DFT results

Task: estimate the the study of a defect (r2SCAN+rVV10, against HSE06's band edges) result for the silver interstitial (Ag_{i}) in MgHg2Te3 (#9).
Answer: defect formation energy at mid-gap under the most favorable growth conditions 0.43 eV and energy to form the interstitial from its elemental reservoir at a mid-gap Fermi level 0.43 eV

Q: What does the study of a defect (r2SCAN, against HSE06's band edges) give for the copper interstitial (Cu_{i}) in beta-cadmium diphosphide?
A: The defect formation energy at mid-gap under the most favorable growth conditions is 1.40 eV and the energy to form the interstitial from its elemental reservoir at a mid-gap Fermi level is 1.35 eV.

Task: estimate the the study of a defect (r2SCAN, against HSE06's band edges) result for interstitial H in Hg2CdSeS2 (Cmc21).
Answer: defect formation energy at mid-gap under the most favorable growth conditions 0.54 eV